PBEsol with the coupling to phonons predicts that ScPtZn [Cmcm] has a Sommerfeld coefficient of 4.25 mJ/(mol K²).